First-principles data

According to r²SCAN, the (311) surface of Ta8CN7 [Fm-3m] (ending in half a plane of Ta over 4 N, 4 Ta and CN3 and, on the other side, ending in half a plane of Ta over CN3, 4 Ta and 4 N) has a mean tensile surface stress averaged over directions of 2.5 N/m.